According to r2SCAN+rVV10, Y6RuI10 (P-1) has a main component V_zz of the EFG tensor at Ru of 40.1 ×10²¹ V/m², a η_Q(Ru) of 0.04, a magnitude of e²qQ/h at the Ru site of 446 MHz and a Ru NQR frequency ν_NQR (highest line) of 134 MHz. According to DFT-r2SCAN, La3V2N6 (I4/mmm) has a B_0 of 163 GPa. According to r2SCAN+rVV10 with HSE06 band edges, vanadium on the Ca site in Ca4Bi2O (I4/mmm) (Wyckoff 4c, x = 0, y = 0.5, z = 0, in the chemical potential limit that most favors the defect) has a defect formation energy at mid-gap of 0.34 eV. At the DFT-r2SCAN level, La3Co2Sn7 (Cmmm) shows a mass density of 7.64 g/cm^3, a decomposition energy (negative if stable) of 4 meV per atom, a cohesive energy of 4.22 eV/atom and a density of states at the Fermi level of 0.60 per eV per atom.